Formula, Space group, System, Method, V/N [Å³/atom]
Ni7Mo, Fm-3m, -3% biaxial strain in the (001) plane, MACE-MPA-0 (machine-learned potential), 11.1
SnZn4Ge4As6Te, F-43m, -, r2SCAN, 24.0
Al4B3P7, Imm2, -, PBEsol, 16.2
Te2Se, P63mc, -, r2SCAN+D3(BJ), 30.4
CuCmOTe, P4/nmm, -, r2SCAN, 19.3
GaSc4YN6, P2/m, -, PET-MAD-S 1.6 (machine-learned potential), 11.6
FeCo2NiB2, Fmm2, -, HISS, 9.0
Fe3Na5Sb2O10, P1, -, r2SCAN+U, 11.8
La4GeSe3, I4/mmm, -, PBEsol, 27.9
Ga3AuSc2, P3m1, -, PET-MAD-S 1.6 (machine-learned potential), 18.3
HAlTeO5, C2/c, -, HSE06, 11.7
Ag3Rh2Sc3, P-62m, -, PBEsol, 17.7
AlGaPt2Mg4, P-6m2, -, r2SCAN, 17.7
CsCd2MnI8, P-1, -, r2SCAN+U+rVV10, 40.8
Hg2SnGeAs2P2, C2, -, B1WC, 24.7
Sn4Au3CuLa2, P-4m2, -, PBEsol, 23.2